{"compound": "SrZn₃Al", "space_group": "I4mm, no. 107", "method": "PBEsol", "cell volume (10 atoms) [Å³]": 199.8}
{"compound": "Rb3LuCl6", "space_group": "R-3", "method": "MS1", "cell volume (hexagonal axes) [Å³]": 1068, "number of atoms in the cell": 30}
{"compound": "Ba₂SnZrO₆", "space_group": "P4/mmm, no. 123", "method": "SevenNet-l3i5 (machine-learned potential)", "cell volume [Å³]": 150.4, "number of formula units Z": 1}
{"compound": "Hf3OsSi3", "space_group": "Cmcm", "method": "r2SCAN", "cell volume [Å³]": 461.2, "number of atoms in the cell": 28, "volume per atom [Å³]": 16.47}
{"compound": "Zr₃GaSe", "space_group": "Cmcm, no. 63", "method": "r2SCAN+SOC", "cell volume (Z = 4) [Å³]": 423.6}
{"compound": "SrSnN₂", "space_group": "I4̄2d, no. 122", "method": "r2SCAN", "cell volume (16 atoms) [Å³]": 271.8}
{"compound": "AgAs₂", "space_group": "P2₁/c, no. 14", "method": "HSE06", "cell volume [Å³]": 276.1, "number of atoms in the cell": 12}
{"compound": "K₂BaPb₄", "space_group": "C2/c, no. 15", "method": "r2SCAN", "cell volume [Å³]": 1069, "number of formula units Z": 4}
{"compound": "Pt₂AgCu₄", "space_group": "R3m, no. 160", "method": "r2SCAN", "cell volume (hexagonal axes, Z = 3) [Å³]": 286.0}
{"compound": "Ge₆S₂SeTe₃", "space_group": "Pmmm, no. 47", "method": "PBEsol", "cell volume [Å³]": 276.2, "number of atoms in the cell": 12}
{"compound": "Cu₄AgZn₂", "space_group": "Immm, no. 71", "method": "r2SCAN", "cell volume [Å³]": 184.7, "number of formula units Z": 2}
{"compound": "AlP", "space_group": "P4₂/mnm, no. 136", "method": "GFN1-xTB (tight binding)", "cell volume (8 atoms) [Å³]": 180.1}
{"compound": "InGa₂N₃", "space_group": "Cmc2₁, no. 36", "method": "r2SCAN", "cell volume (Z = 4) [Å³]": 302.6}
{"compound": "ordered In₀.₂₅Ga₀.₇₅Te", "space_group": "P2/m, no. 10", "method": "r2SCAN+rVV10", "cell volume (16 atoms) [Å³]": 520.2}
{"compound": "LiRh₂Ge", "space_group": "Immm, no. 71", "method": "TM", "cell volume [Å³]": 100.1, "number of formula units Z": 2}
{"compound": "anglesite (PbSO4)", "space_group": "Pnma", "method": "LAK", "cell volume [Å³]": 326.9, "number of atoms in the cell": 24}